We ran r²SCAN with HSE06 band edges on a native O interstitial in Al<sub>2</sub>MoO<sub>6</sub> in P4<sub>2</sub>/mnm (under the most favorable growth conditions for the defect) (remark: further charges may be stable) and found that its formation energy with Fermi level at valence band top (charge 0) is 3.84 eV. When Rb vacancy in Rb2MoO2F4 in Ama2 (site 4b at 0.25 0.05 0, in the growth that favours it most) is calculated with r²SCAN with HSE06 band edges (remark: further charges may be stable), the formation energy with Fermi level at valence band top (charge 0) is 1.70 eV and the formation energy with Fermi level at valence band top (charge -1) is 3.47 eV. We ran r²SCAN with HSE06 band edges on S vacancy in Y2S3 in Pnma (site 4c at 0.27 0.25 0.19, in the growth that favours it most) (remark: further charges may be stable) and found that its formation energy with Fermi level at valence band top (charge +2) is -2.54 eV, its formation energy with Fermi level at valence band top (charge +1) is -1.18 eV and its formation energy with Fermi level at valence band top (charge 0) is 0.25 eV. When Ge on the P site in hexagonal Li<sub>3</sub>P in P6<sub>3</sub>/mmc (under the most favorable growth conditions for the defect) is calculated with r²SCAN with HSE06 band edges, the formation energy with Fermi level at valence band top (charge +1) is 0.57 eV, the formation energy with Fermi level at valence band top (charge 0) is 0.85 eV and the formation energy with Fermi level at valence band top (charge -1) is 1.69 eV.